Computed values

When PbBa2Br3I3 [P3] is calculated with ωB97X (remark: doubtful: it includes the strain energy of another functional's geometry), the ΔE relative to the P-62m configuration is 52.30 meV per atom.